Calculated properties

crystal & space group & system & functional & remark & energy relative to the ferromagnetically initialized state [meV per Fe atom] \\
\hline
tetragonal FeSbO$_4$ & I4$_1$md & ferromagnetic (001) planes stacked antiferromagnetically & DFT (LDA) & doubtful: it includes the strain energy of another functional's geometry & 108.6 \\